Computed values

When Ba2TaN3 (C2/c) is calculated with DFT-r2SCAN, the highest LO frequency of the IR-active modes is 950 cm⁻¹.
When K4CdAs2 (R-3m) is calculated with r2SCAN and r2SCAN+rVV10, the highest LO frequency of the IR-active modes is 276 cm⁻¹.